DFT results

[r²SCAN] Th2CoNi [Amm2]: conventional cell volume = 168.6 Å³, number of atoms in the cell = 8
[SevenNet-l3i5 (machine-learned potential)] monoclinic AsMoP2TaW [Cm]: conventional cell volume (24 atoms) = 377.6 Å³
[Stillinger-Weber (force field)] rhombohedral Cd4SSe3 [R3m]: conventional cell volume (hexagonal axes) = 646.8 Å³, number of atoms in the cell = 24, volume per atom = 26.95 Å³
[r²SCAN] tetragonal Ag2AlCuTe4 [I-4]: conventional cell volume (Z = 2) = 467.0 Å³
[HSE06] rhombohedral AgCdNbO6Ti [R3]: conventional cell volume (hexagonal axes) = 352.8 Å³, number of formula units Z = 3
[CHGNet 0.3.0+D3(BJ) (machine-learned potential)] chalcopyrite magnesium silicon arsenide: conventional cell volume (16 atoms) = 365.9 Å³
[GGA-PBEsol] monoclinic Pd5Pt3Te12 [Pm]: conventional cell volume (Z = 1) = 463.5 Å³, volume per atom = 23.17 Å³
[SevenNet-l3i5 (machine-learned potential)] trigonal Cs2ScTe4Y [P-3m1]: conventional cell volume (Z = 1) = 310.5 Å³
[PBE+U] trigonal Mn2Na4O12Ti3 [P-3]: conventional cell volume = 232.9 Å³, number of atoms in the cell = 21
[LDA] CdSn3S4 [P4/mmm]: conventional cell volume = 177.9 Å³, number of atoms in the cell = 8
[GGA-PBEsol] tetragonal BiCa4OSb [I4mm]: conventional cell volume (14 atoms) = 354.8 Å³, volume per atom = 25.34 Å³
[GGA-PBEsol] W3Mo [P2/m]: conventional cell volume (4 atoms) = 62.43 Å³
[r²SCAN] trigonal Cr2In2N5Ti4 [P-3m1]: conventional cell volume (Z = 1) = 153.1 Å³
[r²SCAN] CoNi7Ge8 [P-1]: conventional cell volume (32 atoms) = 423.0 Å³, volume per atom = 13.22 Å³
[GGA-PBEsol] cubic IrMn [Pm-3m]: conventional cell volume (2 atoms) = 27.06 Å³, volume per atom = 13.53 Å³
[r²SCAN] tetragonal Bi2FePd9 [P4/mmm]: conventional cell volume = 195.4 Å³, number of atoms in the cell = 12
[GGA-PBEsol] NiAs [Cmc21]: conventional cell volume (24 atoms) = 332.7 Å³
[HSE12s+SOC] trigonal Co2GaGe2 [P-3m1]: conventional cell volume (5 atoms) = 65.63 Å³
[r2SCAN+rVV10] monoclinic As8Bi14PbS12Tc [Cm]: conventional cell volume = 1877 Å³, number of formula units Z = 2, volume per atom = 26.07 Å³
[SevenNet-0 (machine-learned potential)] WC-type NbN [P-6m2]: conventional cell volume (Z = 1) = 22.18 Å³
[r2SCAN+D3] monoclinic H2MgO4V [Cc]: conventional cell volume (Z = 4) = 258.2 Å³
[r2SCAN+U] monoclinic Fe3LiMo2O8 [C2/m]: conventional cell volume = 310.0 Å³, number of atoms in the cell = 28
[GGA-PBEsol] trigonal Pb2Pt [P31m]: conventional cell volume (9 atoms) = 224.7 Å³
[r²SCAN] monoclinic Al2BrCuSe3 [Cm]: conventional cell volume (Z = 2) = 343.3 Å³